r²SCAN gives Th2BeSi (Pmmm) a unit-cell volume (8 atoms) of 183.4 Å³.
r²SCAN predicts that the La-Ru-Pd compound La4RuPd (#15) has a unit cell volume (24 atoms) of 701.3 Å³.
PBEsol predicts that strontium tin phosphide (Sr4SnP) (#123) has a conventional cell volume (Z = 1) of 214.6 Å³.
mBEEF predicts that diiron silicide (#189) has a unit-cell volume of 102.2 Å³, a number of formula units Z of 3 and a volume per atom of 11.35 Å³.